First-principles data

- TiCoRuCu (F-43m, no. 216): PBEsol E_f -0.10 eV atom⁻¹
- GaAlN2 (Pmmn, no. 59), +3% shear strain between [010] and [001]: PBEsol lowest optical phonon frequency at Γ (imaginary shown as negative) 151.7 cm⁻¹, average lattice thermal conductivity at 300 K 15.56 W m-1 K-1, average lattice thermal conductivity of the isotopically pure crystal at 300 K 15.64 W m-1 K-1
- CaZr5O11 (Cmcm, no. 63): r2SCAN, harmonic ω_max (r2SCAN) 850 cm⁻¹, r2SCAN frequency of the softest primitive-cell-doubling mode (negative when imaginary) 27 cm⁻¹, upper-to-lower edge frequency ratio of the lowest phonon band gap (r2SCAN, 1 if no gap) 1
- LaMo5O8 (P2_1/c, no. 14): PBEsol (remark: the magnetic order is undecided) net spin moment 0.00 μB per atom
- Ti4Ir7Si6 (Im-3m), 193Ir Mössbauer spectrum: r²SCAN average isomer shift relative to Ir metal 0.15 mm/s
- D022 vanadium trialuminide (I4/mmm, no. 139), +1% biaxial strain in the (110) plane, other dimensions held: LDA (remark: without LO-TO splitting) highest Γ-point phonon frequency 396 cm⁻¹
- AuSbTe (P3m1, no. 156): r2SCAN+rVV10 small-sphere absorption in water over the 400–700 nm range 7.4 μm²/μm³, small-sphere absorption in water over the 700–1350 nm range 1.7 μm²/μm³
- BiSbF8 (P2_1/m, no. 11): r2SCAN+rVV10 calculated min. direct gap 4.35 eV, calculated E_g^SOC 4.05 eV